{"compound": "HfZnCu₂S₄", "space_group": "P4̄2m", "method": "r2SCAN meta-GGA", "unit-cell volume (Z = 1) [Å³]": 158.1, "volume per atom [Å³]": 19.77}